Computed values

With vdW-DF-C09, we obtain for monoclinic TaCdZnN3 [C2/m, no. 12] (remark: doubtful: it includes the strain energy of another functional's geometry) an energy relative to the composition-weighted average of Cd2TaN3 and Zn2TaN3 in their C2/m forms of 12.48 meV atom⁻¹.